DFT results

We ran DFT-r2SCAN on Pb2TiO(SeO3)2ClF [P2_1] and found that its frequency of the most intense IR-active phonon is 534 1/cm, its integrated intensity of the strongest infrared absorption band is 1323 km/mol, its ΣI_IR is 12561 km/mol and its wavenumber of the highest-lying longitudinal polar phonon is 892 1/cm.

We ran DFT-r2SCAN on normal spinel Mg2SnO4 [Fd-3m] and found that its frequency of the most intense IR-active phonon is 390 1/cm, its integrated intensity of the strongest infrared absorption band is 2542 km/mol, its ΣI_IR is 4280 km/mol and its wavenumber of the highest-lying longitudinal polar phonon is 741 1/cm.

When Mg3AsN [P4/mbm] is calculated with DFT-r2SCAN, the frequency of the most intense IR-active phonon is 549 1/cm, the integrated intensity of the strongest infrared absorption band is 1684 km/mol, the ΣI_IR is 5004 km/mol and the wavenumber of the highest-lying longitudinal polar phonon is 624 1/cm.